{"formula": "Li2Cu2GeO5", "sg": "C2", "xc": "r2SCAN", "spin polarisation of the current along its most favourable direction [%]": 0.0, "maximum altermagnetic spin splitting [eV]": 0.00, "average altermagnetic spin splitting [eV]": 0.000, "E(lowest non-altermagnetic order) − E(lowest altermagnetic order) [meV per magnetic atom]": -18.0}
{"formula": "double perovskite La2CoIrO6", "xc": "r²SCAN+U", "spin polarisation of the current along its most favourable direction [%]": 0.0, "maximum altermagnetic spin splitting [eV]": 0.00, "average altermagnetic spin splitting [eV]": 0.000, "E(lowest non-altermagnetic order) − E(lowest altermagnetic order) [meV per magnetic atom]": -10.5}